{"formula": "trigonal Mg3Zn3S4Te2", "sg": "P3m1", "xc": "WC", "unit cell volume (Z = 1) [Å³]": 285.2}
{"formula": "orthorhombic V2CrSi", "sg": "Ama2", "xc": "r2SCAN meta-GGA", "unit cell volume (16 atoms) [Å³]": 195.2}
{"formula": "half-Heusler YNiBi", "xc": "revPBE", "unit cell volume (Z = 4) [Å³]": 275.4}
{"formula": "tetragonal CaRuCuSi2", "sg": "I-4m2", "xc": "HSE06 hybrid DFT", "cell volume (10 atoms) [Å³]": 163.2, "volume per atom [Å³]": 16.32}
{"formula": "monoclinic BaS2", "sg": "C2/c", "xc": "r2SCAN+rVV10", "unit cell volume [Å³]": 350.4, "number of formula units Z": 4}
{"formula": "orthorhombic ScAgGa", "sg": "Cmcm", "xc": "PET-OMat-S (machine-learned potential)", "cell volume [Å³]": 225.3, "number of atoms in the cell": 12}
{"formula": "orthorhombic PtCu3Al8", "sg": "C222", "xc": "EAM (force field)", "conventional cell volume [Å³]": 384.5, "number of formula units Z": 2}
{"formula": "orthorhombic CdSr2RhO5", "sg": "Immm", "xc": "GGA-PBEsol", "cell volume (18 atoms) [Å³]": 251.7}
{"formula": "rhombohedral Cs2Fe3SnF12", "sg": "R-3m", "xc": "PBE+U", "unit-cell volume (hexagonal axes) [Å³]": 976.3, "number of atoms in the cell": 54}
{"formula": "orthorhombic TaAg2", "sg": "Cmcm", "xc": "GGA-PBEsol", "volume of the conventional unit cell (Z = 4) [Å³]": 201.7}
{"formula": "cubic Ti3GaC", "sg": "Pm-3m", "xc": "HSE06 hybrid DFT", "volume of the unit cell (5 atoms) [Å³]": 70.36}
{"formula": "tetragonal ZnGa3As4", "sg": "I-42m", "xc": "r2SCAN meta-GGA", "unit-cell volume [Å³]": 361.4, "number of atoms in the cell": 16, "volume per atom [Å³]": 22.59}
{"formula": "InB3NP3", "sg": "Pm", "xc": "GGA-PBEsol", "volume of the conventional unit cell [Å³]": 105.2, "number of atoms in the cell": 8}
{"formula": "AlB2-type LuB2", "sg": "P6/mmm", "xc": "r2SCAN meta-GGA", "cell volume V [Å³]": 33.33, "number of atoms in the cell": 3}
{"formula": "α-Ti", "sg": "P63/mmc", "xc": "DFT-LDA", "unit cell volume (2 atoms) [Å³]": 32.22}
{"formula": "orthorhombic W3Ni2Al4", "sg": "C222", "xc": "GGA-PBEsol", "unit cell volume (18 atoms) [Å³]": 252.8, "volume per atom [Å³]": 14.04}
{"formula": "KLiBe2As2", "sg": "P-3m1", "xc": "r2SCAN meta-GGA", "unit-cell volume [Å³]": 113.2, "number of atoms in the cell": 6}
{"formula": "cubic BaSnO3", "sg": "Pm-3m", "xc": "r2SCAN meta-GGA", "cell volume V (Z = 1) [Å³]": 70.72}
{"formula": "PbZn4Se5", "sg": "I4/mmm", "xc": "SCAN", "cell volume V (20 atoms) [Å³]": 421.4, "volume per atom [Å³]": 21.07}
{"formula": "tetragonal TaPd2Cu", "sg": "I4/mmm", "xc": "rev-vdW-DF2", "cell volume V [Å³]": 117.6, "number of formula units Z": 2}
{"formula": "SnPbCd6Se6Te2", "sg": "Pm", "xc": "GGA-PBEsol", "volume of the unit cell [Å³]": 394.2, "number of atoms in the cell": 16, "volume per atom [Å³]": 24.64}
{"formula": "Mo6InSe8 Chevrel phase", "xc": "PET-OMat-S (machine-learned potential)", "conventional cell volume (hexagonal axes, Z = 3) [Å³]": 964.8, "volume per atom [Å³]": 21.44}
{"formula": "trigonal YbBr2", "sg": "P-3m1", "xc": "r2SCAN+rVV10", "unit cell volume [Å³]": 92.83, "number of formula units Z": 1}
{"formula": "MnCo3", "sg": "Pm-3m", "xc": "MEAM (force field)", "volume of the unit cell [Å³]": 44.66, "number of formula units Z": 1, "volume per atom [Å³]": 11.17}